First-principles data

| compound | symmetry | case | functional | remark | static dielectric constant | experimental value |
|---|---|---|---|---|---|---|
| SrTiGeO5 | P21/c | - | r2SCAN meta-GGA | - | 25.5 | - |
| CdInAlO4 | R3m | - | DFT (PBEsol) | doubtful | 10.5 | - |
| Se | #152 | biaxially strained by +2% in the (0001) plane, cell otherwise fixed | PBE+D3(BJ) | doubtful | 21.3 | unstrained Se (trigonal, P3121): static permittivity = 8.5 |
| CaF2 | #136 | - | DFT (PBE) | - | 6.7 | CaF2 (fluorite, Fm-3m): static permittivity = 6.7 (at 640 kHz) |
| Li2Be(CN2)2 | #122 | - | HSE06 hybrid DFT | - | 5.3 | - |
| PbO | #129 | - | r2SCAN meta-GGA | - | 14.9 | static permittivity = 25.9 (tetragonal, 298 K) |
| CaPa2N4 | #227 | - | r2SCAN meta-GGA | - | 23.0 | - |
| YHF2 | #123 | - | DFT-LDA | - | 7.5 | - |
| corundum-type In2O3 | #167 | - | DFT (PBE) | doubtful | 13.7 | - |
| NaNO2 | Imm2 | +1.6% uniaxial strain along [001] | DFT (PBEsol) | - | 5.0 | unstrained NaNO2 (Imm2): static permittivity = 8 (298 K, at 1 kHz) |
| NaMgAs | #129 | ε_biax = -1.5% in the (001) plane | DFT (PBEsol) | doubtful | 16.3 | - |
| Li3BiBr3Cl3 | #157 | - | r2SCAN meta-GGA | - | 6.8 | - |
| Na2TaNbO6 | R3 | - | DFT (PBE) | - | 14.1 | - |
| Y4O4TeSe | #65 | - | DFT (PBEsol) | - | 32.4 | - |
| BeCN2 | #119 | - | r2SCAN meta-GGA | - | 6.4 | - |
| Mo3O9·H2O | #1 | - | r2SCAN meta-GGA | - | 20.0 | - |
| BiPaO4 | #129 | - | r2SCAN meta-GGA | - | 39.8 | - |
| α-Si3N4 | - | ε_biax = -1% in the (10-10) plane | DFT (PBEsol) | - | 8.2 | unstrained Si3N4 (α, P31c): static permittivity = 7.68 (CVD, at 35 GHz, density 3.15 g/cm3) |
| Rb2PtTe2 | #71 | - | r²SCAN+rVV10 | - | 8.9 | - |
| Zr3SiO8 | #121 | - | r2SCAN meta-GGA | - | 21.1 | - |
| Li2ZnAl2O5 | P21 | - | r2SCAN meta-GGA | - | 6.6 | - |
| PON | #9 | - | HSE06 hybrid DFT | - | 5.8 | - |
| Nd2Ti3O9 | C2/m | - | r2SCAN meta-GGA | - | 69.0 | - |
| Li3As | P6/mmm | - | DFT (PBEsol) | doubtful | 8.3 | - |
| Ca2VN3 | C2/c | +0.75% biaxial strain in the (001) plane | DFT (PBEsol) | - | 17.6 | - |
| CaCdZnS3 | #156 | biaxially strained by +2% in the (0001) plane, cell otherwise fixed | DFT (PBE) | - | 10.7 | - |
| ZrNI | #15 | - | r²SCAN+D4 | - | 14.6 | - |
| Rb2PbF6 | #164 | - | r²SCAN+rVV10 | - | 6.5 | - |
| GeSi5N8 | Pm | - | r2SCAN meta-GGA | - | 7.9 | - |
| AgCO2 | #14 | - | r²SCAN+rVV10 | - | 7.8 | - |
| Ga5AlP6 | #21 | biaxially strained by +2.4% in the (001) plane, cell otherwise fixed | r2SCAN meta-GGA | - | 11.6 | - |
| NaO3Br | #160 | - | DFT (PBEsol) | - | 8.4 | NaO3Br (P213): static permittivity = 5.7 (298 K, at 1 kHz, constant stress) |